Calculated properties

Crystal	Symmetry	System	Functional	Remark	Result
V2FeNi9	P4/mmm	-	r²SCAN	-	computed band gap 0.00 eV
Na2CdSn	P63/mmc	-	r²SCAN	-	mean Bader basin volume (Na) 11.3 Å³; mean Bader basin volume (Cd) 35.4 Å³; mean Bader basin volume (Sn) 51.0 Å³
Sc6PtSe2	P-62m	-	r²SCAN	-	interband ε2 (3 eV) 12; interband ε2 (5 eV) 7.1
Al3NPAs	P3m1	+1% uniaxial strain along [1-100]	r²SCAN	-	lowest optical phonon at the zone centre (negative if imaginary) 53.93 cm⁻¹
Li2CdUS4	P2/m	-	HSE	-	computed least direct gap 2.38 eV
HfZrO	P21/c	(30-2) surface	r²SCAN	-	work function 3.18 eV
BaLaAuSeS2	Cmcm	K on Ba's site	r²SCAN+rVV10 with HSE06 band edges	further charges may be stable	unpaired electrons (charge 0) 1; unpaired electrons (charge -1) 0.00
HgCd2Te2Se	Cmc21	Li_Cd	HSE	-	transition level above valence band (0/-1) 0.03 eV; transition level below conduction band (0/-1) 0.98 eV
Ba2ReH7	Fmm2	-	r²SCAN	-	hole mass (along b) 3.3 m_e; hole mass (along c) 3.7 m_e; hole mass (along a) 3.8 m_e
Sr2Pb3O8	C2/m	-	r²SCAN	-	volume 16.4 Å³ per atom
ScFe4B	P6/mmm	-	r²SCAN	-	colour CIELAB (L*) 80; colour CIELAB (a*) 1; colour CIELAB (b*) 4; colour CIELAB (C*) 4
Cu4I2BrCl	I-42m	-	r²SCAN	-	formation energy -0.30 eV per atom
WRu2Si	P4/mmm	-	GGA-PBEsol	-	lowest optical phonon at the zone centre (negative if imaginary) 137.8 cm⁻¹
Mg2SiSe4	I-42m	-	r²SCAN+rVV10 and r²SCAN	-	strongest Raman line 113 cm-1; strongest Raman line percent of area 46; strongest Raman line efficiency 530 ×10⁻⁹ per cm per sr; total Raman efficiency 1200 ×10⁻⁹ per cm per sr; mean electronic permittivity 4.62
CaScB3O7	P21	temperature: 300	Boltzmann equation in r²SCAN	-	mean lattice thermal conductivity at 300 K by the Boltzmann equation in r2SCAN 11.49 W/(m K); lattice thermal conductivity in r2SCAN at 300 K in the worst direction 10.9 W/(m K); ratio of the best direction's lattice thermal conductivity to the worst's at 300 K by the Boltzmann equation in r2SCAN 1.11; mean width of the phonons, as a share of their frequency, at 300 K by the Boltzmann equation in r2SCAN 1.09 %; share of the lattice thermal conductivity that is tunnelling between modes at 300 K by the Boltzmann equation in r2SCAN 5.07 %
C4H8Br2O2Zn	P21/c	-	r²SCAN+rVV10	-	mean Bader basin volume (Zn) 12.9 Å³; mean Bader basin volume (H) 6.4 Å³; mean Bader basin volume (C) 7.8 Å³; mean Bader basin volume (O) 11.9 Å³; mean Bader basin volume (Br) 40.4 Å³
Cs2AgScCl6	Fm-3m	-	r²SCAN	-	density 3.65 g/cm³; energy above competing phases -17 meV/atom; cohesive energy 3.69 eV/atom
KNaLaBiO5	P4/nmm	-	r²SCAN	-	field gradient Vzz (K) 2.30 ×10²¹ V/m²; field gradient's asymmetry (K) 0.00; quadrupole coupling size (K) 3.36 MHz; highest NQR line (K) 1.68 MHz; field gradient Vzz (Na) 0.64 ×10²¹ V/m²; field gradient's asymmetry (Na) 0.00
BaZn2F6	P-31m	-	r²SCAN	-	formation energy -3.12 eV per atom
SrIrIn4	Pmma	(100) surface, ending in half a plane of In over In and SrIrIn	r²SCAN	-	outer atoms move out from slab middle (In) 0.08 Å
Ca3Au4Ga4	Immm	-	r²SCAN	-	plasma frequency 4.56 eV; rms Fermi velocity 6.75 ×10⁵ m/s; resistivity times mean free path 17.3 ×10⁻¹⁶ Ω m²; lowest plasma frequency 4.28 eV; highest plasma frequency 5.00 eV; resistivity times mean free path along best axis 14.9 ×10⁻¹⁶ Ω m²
GeTe2	Fdd2	-	r²SCAN+rVV10 shifted to the HSE06 gap	-	refractive index at 589 nm (along a) 3.94; refractive index at 589 nm (along b) 3.93; refractive index at 589 nm (along c) 3.64
La12Co5In	Immm	-	r²SCAN	-	magnetisation 0.015 T; spin polarisation at Fermi level 3 %
NaTa3O8	Ibam	temperature: 300, mass of: Na, mass: 2.0	Boltzmann equation in r²SCAN, with Na's mass set to 2	-	mean lattice thermal conductivity at 300 K by the Boltzmann equation in r2SCAN, with one element's mass changed 3.64 W/(m K); lattice thermal conductivity in its best direction at 300 K by the Boltzmann equation in r2SCAN, with one element's mass changed 4.99 W/(m K); lattice thermal conductivity in its worst direction at 300 K by the Boltzmann equation in r2SCAN, with one element's mass changed 2.56 W/(m K); ratio of the best direction's lattice thermal conductivity to the worst's at 300 K by the Boltzmann equation in r2SCAN, with one element's mass changed 1.95; mean lattice thermal conductivity with one isotope of each element at 300 K by the Boltzmann equation in r2SCAN, with one element's mass changed 3.64 W/(m K); mean width of the phonons, as a share of their frequency, at 300 K by the Boltzmann equation in r2SCAN, with one element's mass changed 3.56 %